{"compound": "r-BN", "space_group": "R3m", "system": "nanosheet, 2 layers", "method": "LDA", "energy of cleavage [J/m^2]": 0.16}
{"compound": "CoFeMo2N4", "space_group": "P2_1/m", "method": "r²SCAN", "theoretical density [g/cc]": 7.80, "signed distance to the hull of all other phases (positive above) [meV/atom]": 6, "atomisation energy per atom [eV/atom]": 5.35, "density of states at the Fermi level [per eV per atom]": 0.10}
{"compound": "monoclinic GeAs", "space_group": "C2/m", "lab value": "density = 5.37 g/cm³ (SiAs type, directly measured density)", "method": "r²SCAN+D4", "theoretical density [g/cc]": 5.07, "density of states at the Fermi level [per eV per atom]": 0.212}
{"compound": "TiNb2ON4", "space_group": "Cmc2_1", "method": "r²SCAN", "smallest direct gap of the r2SCAN band structure underlying the model [eV]": 1.41}